First-principles data

LiSc2Rh3 (space group P-3m1, no. 164) was studied in r2SCAN, where its cell volume (12 atoms) equals 182.4 Å³.

Hf5Al2C3 (space group R-3m, no. 166) was studied in PBEsol, where its cell volume V (hexagonal axes, Z = 3) equals 464.8 Å³.

Within PBEsol, KNaAg2C4N4 (space group P2/m, no. 10) is found to have a unit cell volume (12 atoms) of 240.6 Å³.

Ta3AgSi (space group Cm, no. 8) was studied in r2SCAN, where its volume of the unit cell equals 2701 Å³, its number of atoms in the cell equals 160 and its volume per atom equals 16.88 Å³.